Calculated properties

## NpCuPO [P4/nmm, tetragonal]
PBEsol results
volume of the unit cell: 111.0 Å³
number of formula units Z: 2

## WTi2IrO8 [Cmm2, orthorhombic]
PET-OMAD-S (machine-learned potential) results
volume of the unit cell: 256.0 Å³
number of atoms in the cell: 24
volume per atom: 10.67 Å³

## YHI2 [R3m]
r2SCAN+rVV10 results
unit-cell volume (hexagonal axes): 318.5 Å³
number of atoms in the cell: 12
volume per atom: 26.54 Å³

## SrBi2S4 [R-3m]
r2SCAN+D3(BJ) results
unit cell volume (hexagonal axes, Z = 3): 555.5 Å³

## Ag3CuIn8 [C222]
r2SCAN results
cell volume V: 520.4 Å³
number of atoms in the cell: 24

## ThCr2Si2-type BaRu2As2 [I4/mmm, tetragonal]
r2SCAN results
volume of the conventional unit cell (10 atoms): 214.8 Å³

## MgHf2O5 [Imm2]
HSE06 results
volume of the unit cell: 186.6 Å³
number of atoms in the cell: 16

## Sc3In3TiSe8 [R-3m]
MACE-MPA-0 (machine-learned potential) results
unit cell volume (hexagonal axes, 45 atoms): 1196 Å³

## L10 NiFe [P4/mmm, tetragonal]
LDA results
cell volume V (Z = 1): 20.62 Å³

## Tb2Co2Al [Immm, orthorhombic]
r2SCAN results
unit cell volume: 187.7 Å³
number of atoms in the cell: 10
volume per atom: 18.77 Å³

## Cs3CuAu2Sb2 [C2/m]
r2SCAN+rVV10 results
cell volume (16 atoms): 560.2 Å³
volume per atom: 35.01 Å³

## CaZnOSe [P63mc]
PBEsol results
conventional cell volume: 146.6 Å³
number of atoms in the cell: 8

## Cu16Cd8HfSn7Te32 [I-42m, tetragonal]
r2SCAN+rVV10 results
cell volume V: 3821 Å³
number of atoms in the cell: 128

## SiN [Pnnm]
PET-OMat-S (machine-learned potential) results
cell volume (Z = 4): 101.9 Å³
volume per atom: 12.74 Å³

## SrCa2SnS4 [Pmn21]
r2SCAN results
conventional cell volume: 399.7 Å³
number of formula units Z: 2

## KSnCl3 [R3c, rhombohedral]
r2SCAN results
unit cell volume (hexagonal axes, Z = 6): 1005 Å³